the CeSiC$_{2}$(310) surface [I-42d] was studied in r2SCAN, where its work function equals 2.77 eV.
Within r2SCAN, Rh$_{2}$RuZr$_{5}$ [Pbam] is found to have a density of states at the Fermi level of 0.82 per eV per atom.
Within r2SCAN, PtCo$_{5}$Ti$_{6}$ [Immm] is found to have a ΔE$_{f}$ of -0.49 eV atom⁻¹.
GaSrS$_{3}$ [P-1] (T = 300 K) was studied in r2SCAN, where its 50% thermal conductivity accumulation frequency equals 36 cm^-1 and its 90% thermal conductivity accumulation frequency equals 108 cm^-1.
Within r2SCAN, Y2Co5As2 [P4/mmm] (remark: doubtful) is found to have a ΔE$_{f}$ of -0.27 eV atom⁻¹.
Within vdW-DF, AgCuLa$_{2}$ [R3m] is found to have a mean atomic volume of 31.2 Å³ per atom.
Within AM05, rutile-type CrO$_{2}$ is found to have a spin magnetic moment of Cr of 1.71 μ_B.
Within r2SCAN, Al$_{8}$Mn$_{4}$Tm [I4/mmm] is found to have a d$_{NN}$(Mn–Mn) of 2.54 Å, a shortest Mn–Al distance of 2.56 Å and a shortest Tm–Al distance of 3.02 Å.